Calculated properties

Compound	Space group	Theory	Remark	Result
iron platinum (FePt)	R-3m, No. 166	PBEsol+SOC	-	net moment 3.06 μB/formula unit
NiFeP	P4/nmm, No. 129	HSE06	doubtful; other calculations of this phase find no net moment	total spin moment per formula unit 1.41 μB
WFeHg2O6	P1, No. 1	r2SCAN+U	-	net moment 0.00 μB/formula unit
Al3CuO6	R32, No. 155	r²SCAN	-	net magnetic moment 0.00 μB per formula unit
sulvanite-type copper tantalum selenide	-	r2SCANh	-	net moment 0.00 μB/formula unit
MnGe4	Im-3m, No. 229	r²SCAN	another spin order may be lower	total spin moment 3.49 μB/formula unit
Ti2Fe2In	P4/mbm	PBEsol	another spin order may be lower	total spin moment 2.46 μB per formula unit
HfHg2I6	P1, No. 1	vdW-DF3-opt2	-	net magnetic moment 0.00 μB per formula unit
TeO2F2	P21/c	r²SCAN	-	net moment 0.00 μB/formula unit
Bi3HgMg3Cs	Pmm2, No. 25	r2SCAN+rVV10	-	magnetic moment 0.00 μB per formula unit
Ir4EuSrGe4	Cmmm, No. 65	HSE06	another spin order may be lower	magnetic moment 7.00 μB per formula unit
manganese chloride (MnCl2)	P4/nbm, No. 125	LDA	-	net moment per formula unit 0.00 μB
BeRh2Sc	P4/mmm, No. 123	r²SCAN	-	magnetic moment 0.00 μB per formula unit
MoK2OF5	I4mm, No. 107	RS-DDH	another spin order may be lower	net moment 1.00 μB/formula unit
PdCu3Cl8	C2/m, No. 12	r2SCAN+rVV10	-	net magnetic moment 0.00 μB per formula unit
InHf3C2	P6_3/mmc, No. 194	r²SCAN	-	total magnetic moment per formula unit 0.00 μB
AlNiCoPt	P4mm, No. 99	PBE	another spin order may be lower	total spin moment 1.37 μB per formula unit
Be2GeSiAs4	I-4, No. 82	r²SCAN	-	total magnetic moment 0.00 μB per formula unit
MnIn3Mg2S8	R-3m, No. 166	LDA	another spin order may be lower	total spin moment per formula unit 2.26 μB
GaMn	I4_1/amd, No. 141	PBEsol	-	net magnetisation per formula unit 2.8 μ_B
InFe7CN	F-43m, No. 216	SCAN+rVV10	another spin order may be lower	total spin moment 17.08 μB/formula unit
Ag4Gd3Li	Im-3m, No. 229	WC	another spin order may be lower	net magnetic moment 22.05 μB per formula unit
CuCo15B16	Pm, No. 6	r²SCAN	-	net magnetic moment 0.00 μB/formula unit
CdKAs	P4/nmm, No. 129	r2SCAN+rVV10	-	total magnetic moment per formula unit 0.00 μB
Bi2Mg2KCs	P4/nmm, No. 129	HSEsol	-	magnetic moment 0.00 μB per formula unit
Sn2VMo2S10	P-3m1	optB86b-vdW	another spin order may be lower	total magnetic moment 1.05 μB per formula unit
chromium tantalate (CrTaO4)	I4_1md, No. 109	r²SCAN	-	total spin moment 0.00 μB per formula unit
matlockite-type BaClF	P4/nmm	r2SCAN+rVV10	-	total magnetic moment 0.00 μB/formula unit
L12 Ni3Fe	Pm-3m	WC	-	magnetic moment 4.74 μB/formula unit
Ni4CoPd4	I4/mmm, No. 139	r²SCAN	-	magnetic moment per formula unit 6.57 μB
Li7P5	I-42m	r²SCAN	-	net moment 0.00 μB/formula unit
NbRaO3	P6_3/mmc, No. 194	r2SCAN+rVV10	-	total magnetic moment 0.00 μB per formula unit